{"formula": "Zr4Zn3 intermetallic", "sg": "I4/mmm", "xc": "r2SCAN", "absorption of a small sphere in water (400 to 700 nm) [μm²/μm³]": 14, "absorption of a small sphere in water (700 to 1350 nm) [μm²/μm³]": 4.8}